Formula & Symmetry & Method & Result \\
\hline
InAlN2 & P3m1 & r2SCAN & cell volume 51.74 Å³; number of formula units Z 1; volume per atom 12.93 Å³ \\
CaGeP2O8 & C2/m & SevenNet-0 (machine-learned potential) & cell volume (Z = 2) 288.3 Å³; volume per atom 12.01 Å³ \\